First-principles data

r²SCAN with HSE06 band edges predicts that the V$_{Cd}$ defect in SnCd$_{2}$SiP$_{4}$ (I$\bar{4}$) (site 2c at 0 0.5 0.25, in the growth that favours it most) has a formation energy (charge -1, Fermi level at VBM) of 3.01 eV and a formation energy (charge -2, Fermi level at VBM) of 3.70 eV.